Simulation summary

Crystal	Space group	Method	Calculated Kane energy at the minimum direct band gap [eV]
ordered Hg0.2Cd0.8Te	No. 160	r2SCAN	7.52